Simulation summary

[rev-vdW-DF2] WMoTe4 in #187: unit cell volume (6 atoms) = 152.5 Å³, volume per atom = 25.41 Å³
[PBE+U] Rb5Mn2FeO6 in #122: cell volume V = 1188 Å³, number of atoms in the cell = 56
[r²SCAN+D3(BJ)] Zr3GeN in #63: unit cell volume (20 atoms) = 333.3 Å³
[SevenNet-0 (machine-learned potential)] Sr2HfTiO6 in #123: unit cell volume = 132.8 Å³, number of formula units Z = 1, volume per atom = 13.28 Å³
[r2SCAN] Ca2ZrO4 in #61: unit cell volume (28 atoms) = 389.2 Å³, volume per atom = 13.90 Å³
[r2SCAN] tetragonal thallium monoselenide: unit cell volume (16 atoms) = 470.1 Å³
[Stillinger-Weber (force field)] Zn5Hg3S8 in #156: conventional cell volume = 347.0 Å³, number of formula units Z = 1
[OFR2] NiB4 in #166: volume of the conventional unit cell (hexagonal axes, 15 atoms) = 109.8 Å³, volume per atom = 7.321 Å³